DFT results

With DFT (r2SCAN), we obtain for Ba3Ag9Ga2 [Immm] a mean net atomic charge of Ba from Bader analysis of 1.25 e, a mean net atomic charge of Ag from Bader analysis of -0.41 e and a mean net atomic charge of Ga from Bader analysis of -0.02 e. With WC, we obtain for tetragonal tungstic oxide [P4/ncc] (+0.75% uniaxial deformation along [001]) a theoretical electronic band gap of 0.86 eV. Measurements on unstrained WO3 (phase not stated) find a band gap of 2.7 eV (indirect, approximate). Calculations on ZnSb4(NH3)6S7 [P-1] with r2SCAN + spin-orbit coupling yield a valence-band spin-splitting energy of 0.00 meV, a valence-band spin-splitting strength αv of 0.00 eV Å, a conduction-band spin splitting Δc of 0.00 meV and a SOC-induced spin-splitting parameter α (conduction band) of 0.00 eV Å. With DFT (r2SCAN), we obtain for V6NiGe [Pm-3] a first-neighbor distance r(V–V) of 2.29 Å, a first-neighbor distance r(V–Ni) of 2.61 Å and a first-neighbor distance r(V–Ge) of 2.63 Å. Calculations on C2H12F6N6Ti [C2/m] with PET-OMat-S+D3(BJ) (machine-learned potential) (remark: without LO-TO splitting) yield a highest Γ-point phonon frequency of 3472 cm^-1. Calculations on Tl2Ra2Ca2Cu3O10 [Imm2] with r2SCAN+U yield a ΔHf of -1.78 eV per atom. With DFT (r2SCAN), we obtain for the (120) face of perovskite sodium metaantimonate a surface energy of 1.43 J/m2. With hybrid DFT (HSE06), we obtain for K2SiH6 [Fm-3m] a Poisson's ratio from the Hill-averaged bulk and shear moduli of 0.245, a polycrystalline longitudinal elastic wave velocity vl of 4.704 km s⁻¹, a shear sound speed (polycrystalline) of 2.732 km s⁻¹ and a θD from the mean sound velocity of 381.6 K. Calculations on Si incorporated on the N sublattice (SiN) in 3R β-cuprous thiocyanate with r2SCAN with HSE06 band edges yield a FWHM at 300 K of the luminescence from electron capture by a centre of charge 0 of 0.43 eV. Calculations on Rb2SrSnTe4 [I-42m] with DFT-PBEsol (remark: doubtful) yield a static relative permittivity of 10.5. With r2SCAN+rVV10, we obtain for monolayer SnS2 on Co(0001) (remark: the sheet didn't stay whole) an unrelaxed separation energy per unit area of 3.33 J/m2, a height of the monolayer above the substrate surface of 1.79 Å, a contact work function of 5.15 eV and a vacuum-level shift ΔE_vac upon sheet adsorption of 0.0877 eV. Calculations on MnTiTe2 [P4/mmm] with r2SCAN+rVV10 yield a mean atomic volume of 26.5 Å^3/atom. Calculations on Bi on the F site (BiF) in Ca2BiF [P21/c] with r2SCAN+rVV10 with HSE06 band edges yield a transition level ε(+/2+) measured from the VBM of 0.19 eV, a transition level ε(+/2+) measured down from the CBM of 1.37 eV, a transition level ε(0/+) measured from the VBM of 0.25 eV, a donor ionization energy (0/+) of 1.31 eV, an acceptor ionization energy (-/0) of 1.21 eV and a transition level ε(-/0) measured down from the CBM of 0.35 eV. Calculations on Mn3Al [Pmmm] with DFT (r2SCAN) yield a bare plasma frequency ωpl of 2.62 eV, a root mean square (RMS) electron velocity on the Fermi surface of 2.83 ×10⁵ m/s, a ρ0 × λ of 21.4 ×10⁻¹⁶ Ω m², a minimum unscreened plasma frequency of 1.38 eV, a ħω_p (max) of 3.93 eV and a figure of merit ρλ along the optimal transport axis of 10.1 ×10⁻¹⁶ Ω m². Calculations on CuSbSe2 (copper antimony diselenide) [Pm] with r2SCAN+rVV10 yield a Cu 3d partial density of states at the Fermi level per eV per Cu atom of 0.041, a Sb 5s partial density of states at the Fermi level per eV per Sb atom of 0.00, a Sb 5p partial density of states at the Fermi level per eV per Sb atom of 0.007 and a Se 4p partial density of states at the Fermi level per eV per Se atom of 0.024. With r2SCAN+rVV10, we obtain for tetragonal tin dioxide (100) covered by cubic barium stannate (110) an ideal work of separation of 2.26 J/m2, a minimum interfacial distance of 2.03 Å and an interfacial dipole of -1.43 eV.